Calculated properties

- tetragonal ZrVSb (I4/mmm): GGA-PBEsol lowest zone-center optical phonon frequency (negative if imaginary) 94.08 cm⁻¹